DFT results

Within r²SCAN, Al2Ge2O7 (space group C2/m) is found to have an electron mass 2° off the c-axis of 0.33 m_e, a me* at 2° from the (100) plane normal of 0.39 m_e and an electron effective mass me* along the b direction of 0.40 m_e.

CuKHF6 (space group P1) was studied in r²SCAN, where its me* at 20° from [110] equals 9.2 m_e, its me* at 16° from [1−11] equals 16 m_e and its me* at 15° from [1−1−1] equals 40 m_e.

Within r²SCAN, Na3P11 (space group Pbcn) is found to have an electron effective mass along [001] of 1.8 m_e, an electron effective mass me* along the b direction of 1.9 m_e and an electron effective mass along [100] of 2.5 m_e.

BiMg2HfO6 (space group R3) was studied in r²SCAN, where its ab-plane effective electron mass equals 0.66 m_e and its electron effective mass along [001] equals 0.93 m_e.

La2WN4 (space group Fddd) was studied in r²SCAN, where its electron effective mass along [100] equals 0.30 m_e, its electron effective mass me* along the b direction equals 0.56 m_e and its electron effective mass along [001] equals 0.76 m_e.

Cm(CN2)Cl (space group P21/m) was studied in r²SCAN, where its electron effective mass at 12° from the a axis equals 9.3 m_e, its electron effective mass me* along the b direction equals 16 m_e and its electron effective mass at 12° from c* equals 38 m_e.

C16H14BrNO2S2 (space group P-1) was studied in r2SCAN+rVV10, where its electron effective mass at 9° from the a axis equals 2.9 m_e and its me* at 11° from the (010) plane normal equals 25 m_e.

Within r²SCAN, Y2Mo4O15 (space group P21/c) is found to have an electron effective mass at 4° from c* of 3.3 m_e, an electron effective mass me* along the b direction of 4.3 m_e and an electron effective mass at 4° from the a axis of 8.5 m_e.

Within r2SCAN+rVV10, Cs5AsS4Cl2 (space group Amm2) is found to have an electron effective mass me* along the b direction of 0.99 m_e and an electron effective mass along [001] of 1.1 m_e.

Pb4CmF11 (space group R3m) was studied in r²SCAN, where its ab-plane effective electron mass equals 14 m_e.

PuNaAs2O7 (space group P1) was studied in r²SCAN, where its me* at 6° from b equals 18 m_e and its me* at 11° from [101] equals 35 m_e.

Ca3Na2I8 (space group C2/m) was studied in r2SCAN+rVV10, where its effective electron mass along c* equals 0.75 m_e, its electron effective mass me* along the b direction equals 0.96 m_e and its electron effective mass along [100] equals 5.5 m_e.

Within r2SCAN+U, CoMgGeO4 (space group Imma) is found to have an electron effective mass along [100] of 0.33 m_e, an electron effective mass along [001] of 0.39 m_e and an electron effective mass me* along the b direction of 0.41 m_e.

Within r2SCAN+U+rVV10, WBr3Cl (space group P-1) is found to have an electron effective mass along [100] of 1.7 m_e and an electron effective mass at 16° from c* of 42 m_e.

Within r²SCAN, Pd2YF11 (space group I4/mcm) is found to have an ab-plane effective electron mass of 2.0 m_e and an electron effective mass along [001] of 0.94 m_e.

Sc6NiBr10 (space group P-1) was studied in r2SCAN+rVV10, where its me* at 18° from [10−1] equals 0.89 m_e, its me* at 7° from [1−10] equals 1.1 m_e and its me* at 14° from [111] equals 1.6 m_e.